C4H9N9O5 (space group P-1) | r2SCAN+rVV10 | shear modulus 11.9 GPa | Young's modulus E 30.8 GPa | Poisson's ratio (μ) 0.30 | mass density 1.86 g/cm^3 | bulk modulus under hydrostatic loading 19.4 GPa | elastic anisotropy index Aᵁ 4.6
elpasolite-type K2LiFeF6 (space group Fm-3m) | r2SCAN+U | shear modulus 30.4 GPa | Young's modulus E 77.1 GPa | Poisson's ratio (μ) 0.27 | mass density 3.32 g/cm^3 | bulk modulus under hydrostatic loading 54.9 GPa | elastic anisotropy index Aᵁ 0.49